Computed values

According to r2SCAN with HSE06 band edges, Zr on Sc's site in ScAl7N8 (space group Cm) (remark: further charges may be stable) has a number of unpaired spins in charge state +1 of 0.00 and a number of unpaired spins in charge state 0 of 1.